DFT results

compound, space group, method, remark, result
tetragonal LiTa6C6F2, "P-4m2, #115", "r²SCAN, harmonic", -, upper edge divided by lower edge of the lowest-frequency gap in the r2SCAN phonon spectrum (set to 1 without a gap) 1.19; r2SCAN-calculated energy of zero-point motion 68.1 meV per atom; DFT (r2SCAN) vibrational entropy at T = 298 K 308 J/(mol K)
orthorhombic SrCaMgP2, "Cmc21, #36", r²SCAN+rVV10, -, "constant-volume heat capacity (Cv, 50 K) 26.0 J/(mol K); constant-volume heat capacity (Cv, 100 K) 67.0 J/(mol K); constant-volume heat capacity (Cv, 200 K) 103.0 J/(mol K); constant-volume heat capacity (Cv, 298 K) 114.0 J/(mol K); constant-volume heat capacity (Cv, 600 K) 122.0 J/(mol K); constant-volume heat capacity (Cv, 1000 K) 123.5 J/(mol K)"
RhTeS, P213, r2SCAN meta-GGA, -, ΔE_hull 96 meV per atom; atomization energy per atom 3.98 eV per atom; N(EF) 0.61 per eV per atom; bare Sommerfeld coefficient 4.35 mJ/(mol K²); mass per unit volume 7.55 g/cm³; ΔEf with SOC -0.416 eV per atom
tetragonal ZrTa2Fe3, "P4/mmm, #123", r2SCAN meta-GGA, -, ΔE_hull 83 meV per atom; atomization energy per atom 5.98 eV per atom; N(EF) 0.48 per eV per atom; bare Sommerfeld coefficient 6.78 mJ/(mol K²); mass per unit volume 11.46 g/cm³; ΔEf with SOC -0.059 eV per atom
TlAl2Br8, C2/m, r²SCAN+rVV10, -, ΔE_hull 55 meV per atom; atomization energy per atom 3.03 eV per atom; N(EF) 0.38 per eV per atom; bare Sommerfeld coefficient 9.7 mJ/(mol K²); mass per unit volume 4.10 g/cm³; ΔEf with SOC -1.045 eV per atom
orthorhombic BiIn2Te3, "Immm, #71", r²SCAN+rVV10, -, ΔE_hull 59 meV per atom; atomization energy per atom 2.87 eV per atom; N(EF) 0.46 per eV per atom; bare Sommerfeld coefficient 6.54 mJ/(mol K²); mass per unit volume 7.23 g/cm³; ΔEf with SOC -0.299 eV per atom
tetragonal FeIr2Al3, "P4/mmm, #123", r2SCAN meta-GGA, -, ΔE_hull 40 meV per atom; atomization energy per atom 5.72 eV per atom; N(EF) 0.27 per eV per atom; bare Sommerfeld coefficient 3.84 mJ/(mol K²); mass per unit volume 11.32 g/cm³; ΔEf with SOC -0.750 eV per atom
tetragonal Ni2CuAl, "P4/mmm, #123", r2SCAN meta-GGA, -, lowest Γ-point phonon frequency excluding acoustic modes (imaginary reported as negative) 182.1 cm⁻¹; direction-averaged CLTE at 300 K 11.07 ppm/°C; Grüneisen γ(300 K) 1.842; heat capacity Cp at 300 K 92.64 J/(mol K); entropy at 298.15 K 105.32 J/(mol K)
orthorhombic CaMg2Cu, "Cmcm, #63", r2SCAN meta-GGA, -, ΔE_hull 11 meV per atom; atomization energy per atom 2.47 eV per atom; N(EF) 0.48 per eV per atom; bare Sommerfeld coefficient 4.52 mJ/(mol K²); mass per unit volume 2.76 g/cm³
Y3SiS2, Immm, r2SCAN meta-GGA, -, ΔE_hull 0.0 meV per atom; atomization energy per atom 5.70 eV per atom; N(EF) 0.26 per eV per atom; bare Sommerfeld coefficient 3.72 mJ/(mol K²); mass per unit volume 4.39 g/cm³
orthorhombic La2RuSi, "Amm2, #38", r2SCAN meta-GGA, -, ΔE_hull 101 meV per atom; atomization energy per atom 5.27 eV per atom; N(EF) 0.55 per eV per atom; bare Sommerfeld coefficient 5.16 mJ/(mol K²); mass per unit volume 6.70 g/cm³
orthorhombic TaMoTe4, "Amm2, #38", PBEsol+DMFT, -, Sommerfeld coefficient γ 8.658 mJ/(mol K²)
monoclinic Pa2PuS6, "C2/m, #12", r²SCAN+rVV10, -, ΔE_hull 134 meV per atom; atomization energy per atom 5.81 eV per atom; N(EF) 0.68 per eV per atom; bare Sommerfeld coefficient 14.49 mJ/(mol K²); mass per unit volume 5.97 g/cm³; ΔEf with SOC -1.830 eV per atom
trigonal yttrium hypocarbide (Y2C), "P-3m1, #164", r²SCAN+rVV10, -, ΔE_hull 22 meV per atom; atomization energy per atom 5.87 eV per atom; N(EF) 0.59 per eV per atom; bare Sommerfeld coefficient 4.14 mJ/(mol K²); mass per unit volume 4.52 g/cm³
MnAu8Sc7S16, C2/m, "r²SCAN, harmonic, at constant volume", -, harmonic phonon specific heat Cph at 298 K using the r2SCAN functional 723 J/(mol K)
CaLaNi, Cmcm, r2SCAN meta-GGA, -, ΔE_hull 1 meV per atom; atomization energy per atom 3.73 eV per atom; N(EF) 0.85 per eV per atom; bare Sommerfeld coefficient 6.03 mJ/(mol K²); mass per unit volume 4.46 g/cm³
tetragonal NiAu3, "P4/mmm, #123", PBEsol+DMFT, -, Sommerfeld coefficient γ 7.516 mJ/(mol K²)
orthorhombic WO(PO4), "P212121, #19", r²SCAN+U, -, "constant-volume heat capacity (Cv, 50 K) 18.2 J/(mol K); constant-volume heat capacity (Cv, 100 K) 46.9 J/(mol K); constant-volume heat capacity (Cv, 200 K) 89.6 J/(mol K); constant-volume heat capacity (Cv, 298 K) 114.8 J/(mol K); constant-volume heat capacity (Cv, 600 K) 151.2 J/(mol K); constant-volume heat capacity (Cv, 1000 K) 165.2 J/(mol K)"
monoclinic La4SbAsSe2, "P2/m, #10", r²SCAN+rVV10, -, ΔE_hull 17 meV per atom; atomization energy per atom 5.52 eV per atom; N(EF) 0.40 per eV per atom; bare Sommerfeld coefficient 7.60 mJ/(mol K²); mass per unit volume 6.27 g/cm³; ΔEf with SOC -1.996 eV per atom
ZrOTe, P4/nmm, "r²SCAN+rVV10, harmonic", -, upper edge divided by lower edge of the lowest-frequency gap in the r2SCAN phonon spectrum (set to 1 without a gap) 1.07; r2SCAN-calculated energy of zero-point motion 45.6 meV per atom; DFT (r2SCAN) vibrational entropy at T = 298 K 85.2 J/(mol K)
tetragonal YLuCu4O8, "I-4, #82", PBEsol+DMFT, -, Sommerfeld coefficient γ 39.10 mJ/(mol K²)
crystalline CoSn3, -, r2SCAN meta-GGA, -, ΔV/V on formation from the elements -11.6 %; formation energy relative to the pure elements -1.168 kJ/mol; reaction energy for formation from competing phases 1.16 kJ/mol; Young's modulus E 124 GPa; K 78 GPa; shear modulus (μ) 50 GPa
orthorhombic RePt3Fe4, "Fmm2, #42", PBEsol+DMFT, not the ground state, Sommerfeld coefficient γ 83.20 mJ/(mol K²)
cubic HoPdBi, "F-43m, #216", r2SCAN meta-GGA, -, "constant-volume heat capacity (Cv, 50 K) 37.2 J/(mol K); constant-volume heat capacity (Cv, 100 K) 61.2 J/(mol K); constant-volume heat capacity (Cv, 200 K) 71.1 J/(mol K); constant-volume heat capacity (Cv, 298 K) 73.2 J/(mol K); constant-volume heat capacity (Cv, 600 K) 74.4 J/(mol K); constant-volume heat capacity (Cv, 1000 K) 74.7 J/(mol K)"